YMgTe2 in Amm2
functional: r²SCAN+rVV10
free-carrier plasma frequency: 0.79 eV
RMS Fermi velocity: 2.15 ×10⁵ m/s
product of resistivity and mean free path: 185 ×10⁻¹⁶ Ω m²
ħω_p,min: 0.23 eV
ħω_p (max): 1.01 eV
resistivity × MFP along the best axis: 117 ×10⁻¹⁶ Ω m²

Sc4ZrSb5 in Immm
functional: r²SCAN+rVV10
Im ε_inter at ħω = 0.5 eV: 29
Im ε_inter at ħω = 0.75 eV: 14
Im ε_inter at ħω = 1 eV: 12
Im ε_inter at ħω = 1.25 eV: 12
Im ε_inter at ħω = 1.5 eV: 12
Im ε_inter at ħω = 2 eV: 15

ordered Hf0.5Zr0.5O2 in Pmn21, +1.5% axial strain in the [100] direction
functional: DD-r²SCANH
calculated band gap: 5.3 eV

SrMg2Rh2B in P4/mmm
functional: r2SCAN
average net Bader charge per Sr atom: 1.25 e
average net Bader charge per Rh atom: -1.38 e
average net Bader charge per B atom: -0.23 e

Ca2GeBr6 in P-31m
functional: HSE06
calculated Eg (direct): 4.23 eV
calculated fundamental gap including spin–orbit effects: 4.20 eV

DyVO4 in I41/a
functional: r2SCAN
crystal density: 6.53 g/cm^3
energy relative to competing phases: 23 meV/atom

Hf4VZn3 in P4/mmm
functional: r2SCAN
partial DOS of Hf 5d states at EF per eV and Hf atom: 0.41
partial DOS of V 3d states at EF per eV and V atom: 0.45
partial DOS of Zn 3d states at EF per eV and Zn atom: 0.007

Pb2O3 in P21/c, N on O's site, site 4e at 0.06 0.07 0.36, in equilibrium with the phases into which the crystal would decompose
functional: r²SCAN with HSE06 band edges
remark: further charges may be stable
formation energy with the Fermi level at midgap: 4.80 eV